DFT results

Task: estimate the Boltzmann equation in PET-MAD, on a structure that the potential relaxed and DFT didn't result for cubic cadmium monosulfide (F-43m) (temperature: 300, grain: 50).
Answer: off-diagonal share of the lattice thermal conductivity at 300 K in an MLIP-based BTE calculation 1.29 %, τ_4ph⁻¹/τ_tot⁻¹ for heat-carrying phonons at T = 300 K (machine-learned potential, Boltzmann equation) 41.5 %, κ-weighted median phonon MFP (MLIP, BTE, 300 K) 177.5 nm, lattice thermal conductivity along the a axis at 300 K from the Boltzmann transport equation with a machine learning interatomic potential 14.20 W/m-K, lattice thermal conductivity along the b axis at 300 K from the Boltzmann transport equation with a machine-learning potential 14.20 W/m-K and lattice contribution to the c-axis thermal conductivity at 300 K from Boltzmann transport theory with a machine learning potential (MLP) 14.20 W/m-K
Experimentally, CdS (greenockite, P63mc) has a thermal conductivity of 14 W/(m K) (in the basal plane) and a thermal conductivity of 16 W/(m K) (along c).

Task: estimate the r2SCAN with HSE06 band edges result for a La dopant on a Ba site in orthorhombic Ba2Ge (Pnma) (site 4c at 0.15 0.25 0.58, in the growth that favours it most) (remark: further charges may be stable).
Answer: formation energy with the Fermi level at midgap -0.20 eV

Q: What does DFT (r2SCAN) give for tetragonal Sc5CoS4 (I4/m)?
A: The G is 60 GPa and the Young's modulus E is 146 GPa.

Task: estimate the r2SCAN+rVV10 result for rhombohedral NbSeS (R3m).
Answer: V_zz at the S nucleus -2.89 ×10²¹ V/m², EFG asymmetry parameter η at the S site 0.11, magnitude of C_Q(S) 4.84 MHz and frequency of the uppermost S NQR line 2.43 MHz

Q: What does DFT (r2SCAN) give for the 193Ir Mössbauer spectrum of Nb6IrGa (Pm-3)?
A: The isomer shift (IS) at the Ir site relative to Ir metal is 1.75 mm/s and the Ir quadrupole splitting is 0.00 mm/s.

Task: estimate the DFT (r2SCAN) result for orthorhombic NiScB2 (Pnma).
Answer: smallest boron–boron separation d_min 1.74 Å, d_NN(Ni–B) 2.10 Å and d_NN(Sc–B) 2.55 Å

Q: What does r2SCAN+rVV10 give for Sr2Mg12Mn4Rh9Pd8 (P-3m1)?
A: The theoretical density is 6.97 g cm⁻³, the energy above the convex hull of competing phases is 25 meV atom⁻¹, the crystal binding energy relative to isolated atoms is 4.19 eV/atom and the density of states at the Fermi energy is 0.31 per eV per atom.

Q: What does DFT (PBEsol) give for cubic VCo (Pm-3m)?
A: The average DOS within approximately ±0.2 eV of the Fermi level is 1.087 states/eV per atom, the mean magnitude of the group velocity on the Fermi surface is 2.610 10⁵ m/s, the spin polarization near E_F is 66.07 % and the maximum local spin moment is 1.179 μB.

Q: What does r2SCAN+rVV10 give for PtS2 on ZrSeS?
A: The E_bind is 14.23 meV/Å^2, the interlayer distance d is 3.31 Å and the interface dipole energy is -0.016 eV.

Q: What does DFT (r2SCAN) give for monoclinic Nb8Si (C2/m)?
A: The formation energy per atom is -0.22 eV/atom.

Task: estimate the DFT (PBEsol) result for orthorhombic Al5Pt2Nb (Fmmm).
Answer: average DOS within approximately ±0.4 eV of the Fermi level 0.442 states/eV per atom

Q: What does MACE-MPA-0 (machine-learned potential) give for TaPd6Sb (P4/mmm)?
A: The bulk elastic modulus is 152 GPa.

Task: estimate the GFN1-xTB (tight binding) result for trigonal Nb4S3Se5 (P3m1).
Answer: average DOS within approximately ±0.4 eV of the Fermi level 1.115 states/eV per atom

Q: What does DFT (PBEsol) give for monoclinic Nb2CrHfC4 (C2/m) (spins alternating (010) planes)?
A: The average DOS within approximately ±0.4 eV of the Fermi level is 0.411 states/eV per atom, the maximum local spin moment is 1.756 μB and the energy referenced to the state obtained from a ferromagnetic (FM) initial guess is 23.22 meV per Cr atom.

Task: estimate the r2SCAN+rVV10 result for tetragonal AlZnAg2Se4 (I-4).
Answer: elastic stiffness C11 75.6 GPa, elastic stiffness C12 62.4 GPa, elastic stiffness C13 54.8 GPa, elastic stiffness C33 65.3 GPa, elastic stiffness C44 16.1 GPa and elastic stiffness C66 24.1 GPa

Task: estimate the DFT (r2SCAN) result for a N–Zn defect pair (N_As–Zn_Ga) in gallium monoarsenide.
Answer: pairing energy for (N_As–Zn_Ga)[-1] formed from N_As[0] + Zn_Ga[-1] (positive means attraction) 0.23 eV